Computed values

## a-SnO2-Ga2O3-HfO2 (molar ratio 73.2:9.3:17.5)
r2SCAN+rVV10 results
remark: a learned potential made the glass
ρ: 6.821 g/cm^3
elastic modulus: 126.456 GPa
average cation CN: 5.758
mean bond distance: 2.052 Å
formation energy per atom (E_form): -2.086 eV atom⁻¹

## monoclinic AsSI [P2_1/m, monoclinic]
PBEsol+D3(BJ) results
lowest zone-center optical phonon frequency (negative if imaginary): 70.82 cm-1

## LaFeNiAs2 [I-4m2]
DFT-r2SCAN results
avg. Bader vol. (La): 22.1 Å3
avg. Bader vol. (Fe): 12.3 Å3
avg. Bader vol. (Ni): 13.2 Å3
avg. Bader vol. (As): 21.7 Å3

## a-Si0.68Mg0.22B0.1O1.15N0.38
r2SCAN+rVV10 results
remark: a learned potential made the glass
harmonic lattice specific heat C_V at 500 K: 1.01 J/(g K)
harmonic lattice specific heat C_V at 600 K: 1.08 J/(g K)

## monoclinic Tl5I5Br [C2/m, monoclinic]
r2SCAN+rVV10 results
heat of formation: -0.64 eV atom⁻¹

## strontium pyrotantalate (010) on top of zinc selenide (110)
r2SCAN+rVV10 results
W_sep: 0.79 J/m^2
smallest cross-interface atomic separation: 2.08 Å
interface dipole Δ: -1.38 eV

## tetragonal Cu2MgSiS4(105) surface [I-42m, tetragonal], S termination above Cu, Si, S and S, from the bulk band edges
DFT-HSE06 results
valence band maximum below the vacuum level: 5.95 eV

## cubic NaGdHgPb [F-43m, cubic]
DFT-r2SCAN results
magnitude of the spin contribution to the gadolinium magnetic moment in the presence of SOC: 7.13 μ_B

## monoclinic K6HBr5 [C2/m, monoclinic]
r2SCAN+rVV10 results
avg. Bader charge (K): 0.83 e
avg. Bader charge (H): -0.80 e
avg. Bader charge (Br): -0.84 e

## trigonal CoNi2Sb6 [P-31m, trigonal]
DFT-r2SCAN results
second-order elastic constant C11: 191 GPa
second-order elastic constant C12: 51.0 GPa
second-order elastic constant C13: 67.6 GPa
second-order elastic constant C33: 144 GPa
second-order elastic constant C44: 91.8 GPa
second-order elastic constant C15: -14.5 GPa

## orthorhombic Ga2AlB2As5 [Imm2, orthorhombic]
MACE-MPA-0 (machine-learned potential) results
cell volume per atom: 19.4 A^3/atom

## trigonal Nb2Ta3Mo4 [P-3m1, trigonal]
DFT-r2SCAN results
cell volume per atom: 16.8 A^3/atom

## monoclinic Cs3AlBi2 [C2/m, monoclinic], temperature: 300
r2SCAN+rVV10 results
c-axis κ_lat at 300 K from first-principles Boltzmann transport (r²SCAN): 0.28 W/(m K)

## cubic PtZnIn(110) surface [F-43m, cubic], 6.5 Å thick film
DFT-HSE06 results
D(E) averaged from about 0.2 eV below to about 0.2 eV above E_F: 0.405 states/eV per atom

## monoclinic CuNbF8 [P2/c, monoclinic]
DFT-r2SCAN results
calculated minimum vertical gap between the valence and conduction bands: 2.07 eV
calculated fundamental gap including spin–orbit effects: 1.79 eV

## orthorhombic Ta6NbW [Cmmm, orthorhombic]
DFT-r2SCAN results
Im ε_inter at ħω = 3 eV: 17
Im ε_inter at ħω = 5 eV: 17